Computed values

Formula	Space group	Theory	Result
La-Rh-Zn-Sn compound La2Rh4ZnSn3	#115	r²SCAN	E above hull 27 meV/atom; crystal binding energy relative to isolated atoms 4.85 eV/atom; electronic density of states at the Fermi level N(EF) 0.69 per eV per atom; band value of the electronic specific heat coefficient 16.3 mJ/(mol K²); ρ 8.73 g/cm^3; formation energy with SOC -0.759 eV/atom
Zr2Rh3Au	P-3m1	r²SCAN	E above hull 0.0 meV/atom; crystal binding energy relative to isolated atoms 6.00 eV/atom; electronic density of states at the Fermi level N(EF) 0.32 per eV per atom; band value of the electronic specific heat coefficient 4.62 mJ/(mol K²); ρ 11.47 g/cm^3; formation energy with SOC -0.821 eV/atom
silver nickel arsenide (Ag2Ni3As)	#166	PBEsol+DMFT	electronic heat capacity coefficient 18.624 mJ/(mol K²)
lanthanum indium oxide (LaInO)	#129	r²SCAN, harmonic	r2SCAN ratio of the top to the bottom of the first phonon gap (1 if gapless) 1.24; phonon zero-point energy computed with the r2SCAN functional 33.4 meV/atom; r2SCAN vibrational entropy at 298 K 110.7 J/(mol K)
Sc-Hf-Zr compound Sc2Hf3Zr2	#12	r²SCAN	E above hull 74 meV/atom; crystal binding energy relative to isolated atoms 5.44 eV/atom; electronic density of states at the Fermi level N(EF) 0.91 per eV per atom; band value of the electronic specific heat coefficient 15.05 mJ/(mol K²); ρ 8.34 g/cm^3; formation energy with SOC 0.056 eV/atom
TaCoAu2	P4mm	r²SCAN	E above hull 89 meV/atom; crystal binding energy relative to isolated atoms 4.90 eV/atom; electronic density of states at the Fermi level N(EF) 0.59 per eV per atom; band value of the electronic specific heat coefficient 5.56 mJ/(mol K²); ρ 16.45 g/cm^3; formation energy with SOC -0.034 eV/atom
strontium palladium silver antimonide (Sr2PdAg3Sb4)	#115	r²SCAN+rVV10	E above hull 96 meV/atom; crystal binding energy relative to isolated atoms 3.43 eV/atom; electronic density of states at the Fermi level N(EF) 0.33 per eV per atom; band value of the electronic specific heat coefficient 7.9 mJ/(mol K²); ρ 7.24 g/cm^3; formation energy with SOC -0.530 eV/atom
Rh-Be-Ga compound Rh5BeGa4	#123	r²SCAN	E above hull 11 meV/atom; crystal binding energy relative to isolated atoms 4.96 eV/atom; electronic density of states at the Fermi level N(EF) 0.20 per eV per atom; band value of the electronic specific heat coefficient 4.7 mJ/(mol K²); ρ 10.29 g/cm^3
La-Cu-Ga compound La3Cu3Ga	#63	r²SCAN	E above hull 37 meV/atom; crystal binding energy relative to isolated atoms 4.06 eV/atom; electronic density of states at the Fermi level N(EF) 0.83 per eV per atom; band value of the electronic specific heat coefficient 13.72 mJ/(mol K²); ρ 7.07 g/cm^3
LiCuO2	P21/c	r²SCAN+U+rVV10, harmonic	S_vib (298 K, r2SCAN+U) 66.4 J/(mol K); minimum phonon frequency over cell-doubling q-points calculated with r2SCAN+U (negative values indicate imaginary modes) 90 cm-1; ω_upper/ω_lower of the lowest-lying phonon gap (r2SCAN+U, 1 if none) 1.09; ω_max(Γ) (r2SCAN+U, no LO-TO splitting) 643 cm-1; frequency of the most unstable phonon mode from r²SCAN+U (negative, or 0 if all modes are stable) 0 cm-1; lowest ω_opt(Γ) (r2SCAN+U, < 0 if imaginary) 142 cm-1
hafnium tungsten carbide (Hf3WC4)	#221	GGA-PBEsol	lowest zone-centre optic mode frequency (negative when imaginary) 137.1 cm-1; average linear thermal expansion coefficient at 300 K 6.250 ppm/K; heat-capacity-weighted average of the mode Grüneisen parameters at 300 K 1.989; Cp(300 K) 152.72 J/(mol K); standard entropy at 298.15 K 164.32 J/(mol K)
Ho2CuB4O10	P21/c	r²SCAN	Cv(50 K) 27 J/(mol K); Cv(100 K) 80 J/(mol K); Cv(200 K) 177 J/(mol K); Cv(298 K) 250 J/(mol K); Cv(600 K) 357 J/(mol K); Cv(1000 K) 398 J/(mol K)